Compound & Symmetry & Functional & Result \\
\hline
SrPbCdO$_2$Br$_2$ & No. 8 & HSEsol & volume of the conventional unit cell 313.5 Å³; number of formula units Z 2 \\
A-type Y2O3 & P-3m1 & DFT-r2SCAN & volume of the unit cell 67.71 Å³; number of formula units Z 1 \\
Ti$_5$Al$_3$ & No. 140 & DFT-r2SCAN & cell volume V 537.7 Å³; number of formula units Z 4 \\
CoSi$_4$ & No. 152 & DFT-r2SCAN & unit cell volume 204.6 Å³; number of formula units Z 3 \\
CsAu$_2$P & No. 63 & DFT-HSE06 & volume of the unit cell 518.4 Å³; number of atoms in the cell 16 \\
SrPbHf$_2$O$_6$ & No. 38 & PET-OMat-S+D3(BJ) (machine-learned potential) & cell volume (20 atoms) 278.1 Å³ \\
In2BAl2P5 & I-4m2 & MACE-MPA-0 (machine-learned potential) & cell volume 418.9 Å³; number of atoms in the cell 20 \\
Ca$_2$LuRuO$_6$ & No. 14 & DFT-r2SCAN & unit cell volume 248.6 Å³; number of formula units Z 2 \\
MnPd$_3$Au$_4$ & No. 71 & DFT-r2SCAN & conventional cell volume 259.7 Å³; number of atoms in the cell 16 \\
Ca$_3$Ta$_2$O$_8$ & No. 2 & DFT-HSE06 & conventional cell volume (26 atoms) 345.5 Å³; volume per atom 13.29 Å³ \\
spinel cadmium indium oxide & No. 227 & DFT (LDA) & unit cell volume 765.3 Å³; number of atoms in the cell 56 \\
ZrSc$_7$Sn$_4$ & No. 121 & r²SCAN+SOC & unit cell volume 570.0 Å³; number of formula units Z 2 \\
AgOsO3 & F-43m & DFT-r2SCAN & unit cell volume (Z = 16) 1054 Å³ \\
MnP-type palladium monogermanide & - & DFT-PBEsol & cell volume V 126.5 Å³; number of atoms in the cell 8; volume per atom 15.81 Å³ \\
tin sesquiselenide & No. 167 & DFT-r2SCAN & volume of the conventional unit cell (hexagonal axes, 30 atoms) 834.8 Å³; volume per atom 27.83 Å³ \\
CdPbAsSb & No. 8 & DFT-r2SCAN & unit cell volume (Z = 2) 263.9 Å³; volume per atom 32.99 Å³ \\
LiAlTiO4 & P4322 & r²SCANh & unit cell volume 270.5 Å³; number of formula units Z 4 \\
Sr2AuN & Cmcm & rev-vdW-DF2 & unit cell volume (16 atoms) 371.7 Å³ \\
PdFe2Cu2Ni2 & P-1 & EAM (force field) & cell volume V 84.45 Å³; number of formula units Z 1 \\
ordered Hf$_{1.5}$Zr$_{0.5}$VN$_3$ & No. 187 & rVV10 & volume of the unit cell (12 atoms) 132.7 Å³ \\
selenium(VI) oxide & No. 114 & r²SCAN+D3(BJ) & unit cell volume (32 atoms) 467.5 Å³ \\
Co$_3$Ag$_2$Cu & No. 12 & BEEF-vdW & cell volume V 167.0 Å³; number of atoms in the cell 12 \\
SrNi2In2 & C2/m & r²SCAN+rVV10 & unit cell volume 209.9 Å³; number of formula units Z 2 \\
arsenopyrite-type FeAsSe & - & DFT-r2SCAN & unit cell volume 189.7 Å³; number of atoms in the cell 12 \\